According to r2SCAN, the Y6Mg5Bi(011) surface in Immm, no. 71 (terminated by half a layer of Bi over Y) has an average surface stress (f_xx + f_yy)/2 (positive in tension) of 0.3 N/m.